DFT results

Zr₂CaBaO₆ [Pmm2] by GGA-PBEsol → volume of the unit cell 144.0 Å³, number of atoms in the cell 10
LaCu₄Sb₃O₄S₂Se₂ [I4mm] by HSE → unit cell volume (Z = 2) 517.3 Å³, volume per atom 16.17 Å³
HfYbO₃ [Pnma] by HSE → cell volume V 259.0 Å³, number of formula units Z 4, volume per atom 12.95 Å³
HgSiF₆ [R3̄] by r²SCAN → cell volume (hexagonal axes, Z = 3) 299.0 Å³
Ag3TlHfS4 [P-43m] by r²SCAN → volume of the unit cell (9 atoms) 245.2 Å³
RbN3 [P4/mmm] by GGA-PBEsol → volume of the unit cell 76.81 Å³, number of atoms in the cell 4
RuWVTa [P4mm] by GGA-PBEsol → unit cell volume 59.54 Å³, number of atoms in the cell 4
AlS [Pnnm] by r²SCAN → volume of the unit cell 185.4 Å³, number of formula units Z 4
rock-salt HfC [Fm3̄m] by r2SCAN+SOC → conventional cell volume (Z = 4) 99.66 Å³, volume per atom 12.46 Å³
Li₂RbBr₃ [Immm] by r2SCAN+rVV10 → volume of the conventional unit cell (12 atoms) 322.6 Å³, volume per atom 26.88 Å³
SnPb₂S₃ [Immm] by BEEF-vdW → unit cell volume 325.5 Å³, number of formula units Z 2
K3BiS3 [P213] by r2SCAN+rVV10 → unit-cell volume 821.8 Å³, number of atoms in the cell 28
Al₂Zn₃Mg₂ [C2/m] by r2SCAN+D4 → unit cell volume 231.8 Å³, number of formula units Z 2
Rh₂Ni₃O₆ [C2/m] by r2SCAN+U → conventional cell volume 225.9 Å³, number of atoms in the cell 22
InPd [Pm3̄m] by GGA-PBEsol → cell volume V (Z = 1) 34.30 Å³
Zr10SiAsSb6 [P-31m] by SevenNet-0 (machine-learned potential) → unit cell volume (Z = 1) 385.1 Å³